Task: estimate the DFT (r2SCAN) result for Sn4Cu2Y3 (space group C2/m).
Answer: Y 4d projected DOS at the Fermi level (states/eV per Y atom) 0.76, Cu 3d projected DOS at the Fermi level (states/eV per Cu atom) 0.071, Sn 5s projected DOS at the Fermi level (states/eV per Sn atom) 0.021 and Sn 5p projected DOS at the Fermi level (states/eV per Sn atom) 0.17

Task: estimate the DFT (r2SCAN) result for Sc6CaSe8 (space group Fm-3m).
Answer: Ca 3d projected DOS at the Fermi level (states/eV per Ca atom) 0.13, Sc 3d projected DOS at the Fermi level (states/eV per Sc atom) 0.81 and Se 4p projected DOS at the Fermi level (states/eV per Se atom) 0.055